DFT results

Crystal & Space group & System & Functional & Remark & Result \\
\hline
4H-SiC & P63mc & Mg on Si's site next to interstitial F & HSE06 & - & binding energy for E$_F$ at the VBM (positive = bound) 1.68 eV; binding energy for E$_F$ at midgap (positive = bound) 1.03 eV; binding energy for E$_F$ at the CBM (positive = bound) -0.45 eV; binding energy for neutral defects (positive = bound) 3.42 eV \\
α-Al2O3 & R-3c & C on O's site next to C on O's site & PBE0 & a level of C_O–C_O may be missing & binding energy for $\mathrm{C_{O}}^{0}$ + $\mathrm{C_{O}}^{2+}$ ⇌ ($\mathrm{C_{O}}$–$\mathrm{C_{O}}$)$^{2+}$ (positive = bound) 5.72 eV; binding energy for $\mathrm{C_{O}}^{0}$ + $\mathrm{C_{O}}^{+}$ ⇌ ($\mathrm{C_{O}}$–$\mathrm{C_{O}}$)$^{+}$ (positive = bound) 4.99 eV; binding energy for $\mathrm{C_{O}}^{0}$ + $\mathrm{C_{O}}^{0}$ ⇌ ($\mathrm{C_{O}}$–$\mathrm{C_{O}}$)$^{0}$ (positive = bound) 3.69 eV; binding energy for $\mathrm{C_{O}}^{-}$ + $\mathrm{C_{O}}^{0}$ ⇌ ($\mathrm{C_{O}}$–$\mathrm{C_{O}}$)$^{-}$ (positive = bound) 2.65 eV; binding energy for $\mathrm{C_{O}}^{-}$ + $\mathrm{C_{O}}^{-}$ ⇌ ($\mathrm{C_{O}}$–$\mathrm{C_{O}}$)$^{2-}$ (positive = bound) 1.10 eV \\
alpha-gallium mononitride & - & ($\mathrm{V_{N}}$ + $\mathrm{Al_{Ga}}$) complex & HSE06 & - & binding energy for $\mathrm{Al_{Ga}}^{0}$ + $\mathrm{V_{N}}^{3+}$ ⇌ ($\mathrm{Al_{Ga}}$–$\mathrm{V_{N}}$)$^{3+}$ (positive = bound) -0.15 eV; binding energy for $\mathrm{Al_{Ga}}^{0}$ + $\mathrm{V_{N}}^{+}$ ⇌ ($\mathrm{Al_{Ga}}$–$\mathrm{V_{N}}$)$^{+}$ (positive = bound) -0.34 eV; binding energy for $\mathrm{Al_{Ga}}^{0}$ + $\mathrm{V_{N}}^{0}$ ⇌ ($\mathrm{Al_{Ga}}$–$\mathrm{V_{N}}$)$^{0}$ (positive = bound) -0.43 eV \\
ferroelectric orthorhombic hafnium(IV) oxide & - & ($\mathrm{H_{i}}$ + $\mathrm{Sc_{Hf}}$) complex & HSE06 & - & binding energy for $\mathrm{Sc_{Hf}}^{0}$ + $\mathrm{H_{i}}^{+}$ ⇌ ($\mathrm{Sc_{Hf}}$–$\mathrm{H_{i}}$)$^{+}$ (positive = bound) 0.27 eV; binding energy for $\mathrm{Sc_{Hf}}^{-}$ + $\mathrm{H_{i}}^{+}$ ⇌ ($\mathrm{Sc_{Hf}}$–$\mathrm{H_{i}}$)$^{0}$ (positive = bound) 0.44 eV; binding energy for $\mathrm{Sc_{Hf}}^{-}$ + $\mathrm{H_{i}}^{-}$ ⇌ ($\mathrm{Sc_{Hf}}$–$\mathrm{H_{i}}$)$^{2-}$ (positive = bound) -0.02 eV \\